r2SCAN+rVV10 gives C8H9BO5 (space group P-1) an average Bader volume of C of 9.5 Å3, an average Bader volume of H of 5.0 Å3, an average Bader volume of B of 2.1 Å3 and an average Bader volume of O of 15.9 Å3.
r2SCAN+rVV10 gives C14H13IN2O3 (space group P-1) a distance to the convex hull of 361 meV per atom, an atomisation energy per atom of 4.85 eV per atom, a theoretical density of 1.91 g/cc and a heat of formation with spin-orbit effects included of -0.067 eV per atom.
r2SCAN+rVV10 predicts that Tl2CeAs2O6 (space group C2/m) has an As quadrupolar coupling magnitude of 169 MHz and a highest zero-field quadrupole resonance frequency of the As nuclei of 84.7 MHz.
r2SCAN with spin–orbit coupling predicts that holes in BaAl2Si2 (space group Cmcm) (remark: The undoped crystal's own electrons and holes change the coefficient by 10 μV/K or more up to 10²¹ per cm³ at 300 K, up to 10²¹ at 600 K and up to 10²¹ at 900 K, and the second set's often at heavier doping and lower temperature too. Those values, of which some even have their sign reversed, hang on the overlap, and on giving electrons and holes the same relaxation time. r2SCAN can close a real gap) has a thermoelectric power at 300 K and a carrier density of 1e+20 cm⁻³ of -5 uV/K.
r2SCAN+U shifted to the HSE06 gap gives InAlCrF6 (space group C2) an optical absorption edge at 1 μm⁻¹ (direct transitions only) of 3.94 eV, a calculated energy difference ΔE (absorption onset minus band gap) of 0.11 eV, an optical absorption edge at 10 μm⁻¹ (direct transitions only) of 6.09 eV, an α at 589 nm (direct transitions only) of 0.00 per μm and an ideal solar cell efficiency η (thickness L = 0.5 μm, direct absorption) of 0.0 %.
DFT-r2SCAN predicts that Ta5Mn3 (space group P4/mmm) has a K_0 of 240 GPa.
r2SCAN+U predicts that TlRa2LaCu2O7 (space group Pmm2) has a distance to the convex hull of 0.0 meV per atom, a theoretical density of 8.42 g/cc and a heat of formation with spin-orbit effects included of -2.033 eV per atom.
r2SCAN+rVV10 gives P63/mmc Cr2AlC(0001) on I-42d CuBSe2(110) a shortest interatomic distance across the interface of 2.02 Å and an interface dipole (ID) of 0.34 eV.
DFT-r2SCAN predicts that LaPd2Zn2 (space group C2/m) has an average partial charge on lanthanum by Bader partitioning of 1.60 e, an average partial charge on palladium by Bader partitioning of -0.80 e and an average partial charge on zinc by Bader partitioning of 0.00 e.
DFT-r2SCAN predicts that eta-Ti3Cu3O has a phonon free energy F_ph(50 K) of 43 meV per atom, a phonon free energy F_ph(100 K) of 41 meV per atom, a phonon free energy F_ph(200 K) of 28 meV per atom, a phonon free energy F_ph(298 K) of 5 meV per atom, a phonon free energy F_ph(600 K) of -106 meV per atom and a phonon free energy F_ph(1000 K) of -311 meV per atom.
DFT-r2SCAN gives BaPdN (space group P4_2/mmc) a Ba 5p electron count per atom (filled states) of 6.0, a band center ε_5p − E_F of occupied Ba states of -12.99 eV, a Pd 4d electron count per atom (filled states) of 8.9, a band center ε_4d − E_F of occupied Pd states of -3.25 eV, a N 2p electron count per atom (filled states) of 4.3 and a band center ε_2p − E_F of occupied N states of -3.19 eV.
DFT-r2SCAN gives GaAsSiO (space group P4/nmm) (remark: without LO-TO splitting) a top zone-centre optical mode of 660 cm⁻¹.
DFT-r2SCAN gives Mg2Ir2Al (space group P4/mbm) a second-order elastic constant C11 of 240 GPa, a second-order elastic constant C12 of 162 GPa, a second-order elastic constant C13 of 55.8 GPa, a second-order elastic constant C33 of 188 GPa, a second-order elastic constant C44 of 47.7 GPa and a second-order elastic constant C66 of 101 GPa.
r2SCAN+rVV10 predicts that Ti3B4(001)/RbLaO2(0001) has a shortest interatomic distance across the interface of 4.21 Å and an interface dipole (ID) of 2.11 eV.
r2SCAN+rVV10 predicts that SmYGeI2 (space group P3m1) has an out-of-plane distance between a layer's outermost nuclei of 7.19 Å, a lattice strain on going from bulk to free-standing monolayer of 0.0 %, an interlayer distance in the bulk crystal of 10.65 Å and a closest atomic contact between neighboring layers of 4.25 Å.
rSCAN gives CoNiCu (space group P3m1) a cell volume per atom of 11 Å^3/atom.